Within DFT (PBEsol), ZnHfO3 [R-3] is found to have a volume of the conventional unit cell (hexagonal axes, Z = 6) of 343.3 Å³.
HfZrN2 [Pmma] was studied in r²SCAN+SOC, where its volume of the conventional unit cell (8 atoms) equals 94.59 Å³.
Within r2SCAN meta-GGA, TiGa2 [Cmmm] is found to have a volume of the conventional unit cell (12 atoms) of 185.0 Å³.
Sr23MgNi24O72 [Cm] was studied in r²SCAN+U, where its volume of the conventional unit cell (Z = 2) equals 2885 Å³ and its volume per atom equals 12.02 Å³.
Within r2SCAN meta-GGA, Mg2AuGe [P4/mmm] is found to have a volume of the conventional unit cell (4 atoms) of 71.64 Å³.
NaLi2AcBi2 [P-3m1] was studied in r²SCAN+rVV10, where its volume of the conventional unit cell equals 162.0 Å³, its number of formula units Z equals 1 and its volume per atom equals 27.00 Å³.
Rb3SbTe4 [I-43m] was studied in DFT (PBEsol), where its volume of the conventional unit cell equals 653.5 Å³ and its number of formula units Z equals 2.
Within PET-MAD-S 1.6 (machine-learned potential), Cs2Rb2AgAu3S2Se2 [P1] is found to have a volume of the conventional unit cell of 443.5 Å³ and a number of atoms in the cell of 12.
Within PET-OMat-S+D3(BJ) (machine-learned potential), Te4Bi3AsSe2 [Cm] is found to have a volume of the conventional unit cell of 607.0 Å³ and a number of atoms in the cell of 20.
In3AlSb4 [R3m] was studied in DFT (PBEsol), where its volume of the conventional unit cell (hexagonal axes) equals 796.7 Å³ and its number of formula units Z equals 3.
Cd3ZnS2Se2 [Cmm2] was studied in DFT (PBEsol), where its volume of the conventional unit cell equals 396.1 Å³ and its number of formula units Z equals 2.
Within DFT (PBEsol), AcAgSeO6 [P312] is found to have a volume of the conventional unit cell of 125.3 Å³, a number of formula units Z of 1 and a volume per atom of 13.93 Å³.